| Compound | Space group | Theory | Result |
|---|---|---|---|
| ordered Mg₂Ge₀.₅Si₀.₅ | R-3m, no. 166 | r2SCAN | G-modulus 50 GPa; modulus of elasticity in tension 117 GPa |
| VCoB | P-62m, no. 189 | r2SCAN | G-modulus 190 GPa; modulus of elasticity in tension 463 GPa; Poisson's ratio σ 0.22; crystal density 7.07 g cm⁻³; bulk modulus B 276 GPa; universal elastic anisotropy index 0.36 |